Simulation summary

Compound, Space group, Theory, Result
CrRh2Pt8, C2/m, r²SCAN + spin-orbit coupling, Cr orbital moment for magnetization along the b axis 0.133 Bohr magnetons
intermetallic Fe3Zn, #221, r²SCAN + spin-orbit coupling, orbital moment μL of Fe for spins parallel to the a axis 0.045 Bohr magnetons
intermetallic MnCo3Ir12, #123, r²SCAN + spin-orbit coupling, Mn orbital moment for magnetization along the c axis 0.074 Bohr magnetons; orbital moment μL of Mn for spins parallel to the a axis 0.079 Bohr magnetons
ScCo4In, F-43m, r²SCAN + spin-orbit coupling, orbital moment μL of Sc for spins parallel to the a axis -0.012 Bohr magnetons; orbital moment μL of Co for spins parallel to the a axis 0.087 Bohr magnetons
TaCoRuIn, F-43m, r²SCAN + spin-orbit coupling, Co orbital moment for magnetization along the c axis 0.072 Bohr magnetons; Ru orbital moment for magnetization along the c axis 0.013 Bohr magnetons; orbital moment μL of Co for spins parallel to the a axis 0.068 Bohr magnetons
V2Pt9Al, P4/mmm, r²SCAN + spin-orbit coupling, V orbital moment for magnetization along the c axis 0.034 Bohr magnetons
intermetallic Hf4VFe5, #123, r²SCAN + spin-orbit coupling, V orbital moment for magnetization along the c axis -0.023 Bohr magnetons; μ_orb of V (spins ∥ [110]) -0.034 Bohr magnetons
Fe6CoPd, R-3m, r²SCAN + spin-orbit coupling, Co orbital moment for magnetization along the c axis 0.067 Bohr magnetons; Pd orbital moment for magnetization along the c axis 0.050 Bohr magnetons; orbital moment μL of Co for spins parallel to the a axis 0.067 Bohr magnetons; orbital moment μL of Pd for spins parallel to the a axis 0.050 Bohr magnetons
kappa-carbide Co3AlC, -, r²SCAN + spin-orbit coupling, orbital moment μL of Co for spins parallel to the a axis 0.014 Bohr magnetons
intermetallic Mn3Ni, #194, r²SCAN + spin-orbit coupling, Ni orbital moment for magnetization along the b axis 0.015 Bohr magnetons; Ni orbital moment for magnetization along the c axis 0.020 Bohr magnetons
intermetallic NiRh4ZnAl2, #123, r²SCAN + spin-orbit coupling, Ni orbital moment for magnetization along the c axis 0.083 Bohr magnetons; orbital moment μL of Ni for spins parallel to the a axis 0.090 Bohr magnetons
copper nickel indium sulfide (Cu2NiInS4), #121, r²SCAN + spin-orbit coupling, Ni orbital moment for magnetization along the c axis 0.095 Bohr magnetons; orbital moment μL of Ni for spins parallel to the a axis 0.088 Bohr magnetons
strontium chromium zirconium oxide (Sr2CrZrO6), #87, r²SCAN + spin-orbit coupling, Cr orbital moment for magnetization along the c axis -0.004 Bohr magnetons
zirconium nickel phosphide (ZrNi2P2), #164, r²SCAN + spin-orbit coupling, Ni orbital moment for magnetization along the c axis 0.009 Bohr magnetons
Mo3Co2N, P4132, r²SCAN + spin-orbit coupling, orbital moment μL of Mo for spins parallel to the a axis -0.002 Bohr magnetons; orbital moment μL of Co for spins parallel to the a axis 0.087 Bohr magnetons
intermetallic YTaCo2, #123, r²SCAN + spin-orbit coupling, Co orbital moment for magnetization along the c axis 0.066 Bohr magnetons; orbital moment μL of Co for spins parallel to the a axis 0.068 Bohr magnetons
Mn8Co2C, Pmmm, r²SCAN + spin-orbit coupling, orbital moment μL of Co for spins parallel to the a axis 0.048 Bohr magnetons; Co orbital moment for magnetization along the b axis 0.049 Bohr magnetons
intermetallic TaFe2Ru, #216, r²SCAN + spin-orbit coupling, orbital moment μL of Ta for spins parallel to the a axis -0.015 Bohr magnetons; orbital moment μL of Ru for spins parallel to the a axis 0.019 Bohr magnetons
TaCoPd, Cmcm, r²SCAN + spin-orbit coupling, Co orbital moment for magnetization along the c axis 0.079 Bohr magnetons; Pd orbital moment for magnetization along the c axis 0.005 Bohr magnetons; Ta orbital moment for magnetization along the b axis -0.011 Bohr magnetons; Co orbital moment for magnetization along the b axis 0.073 Bohr magnetons; Pd orbital moment for magnetization along the b axis 0.004 Bohr magnetons
vanadium manganese germanide (V6Mn5Ge), #71, r²SCAN + spin-orbit coupling, orbital moment μL of Ge for spins parallel to the a axis -0.002 Bohr magnetons; Ge orbital moment for magnetization along the b axis -0.002 Bohr magnetons
SrCrNiAs2, I-4m2, r²SCAN + spin-orbit coupling, Ni orbital moment for magnetization along the c axis 0.056 Bohr magnetons; orbital moment μL of Ni for spins parallel to the a axis 0.039 Bohr magnetons
intermetallic NiRh3Pt, #12, r²SCAN + spin-orbit coupling, Ni orbital moment for magnetization along the b axis 0.051 Bohr magnetons
intermetallic WFePd6, #123, r²SCAN + spin-orbit coupling, W orbital moment for magnetization along the b axis -0.046 Bohr magnetons
intermetallic HfVFe4, #216, r²SCAN + spin-orbit coupling, orbital moment μL of Hf for spins parallel to the a axis -0.023 Bohr magnetons; orbital moment μL of V for spins parallel to the a axis -0.076 Bohr magnetons; orbital moment μL of Fe for spins parallel to the a axis 0.048 Bohr magnetons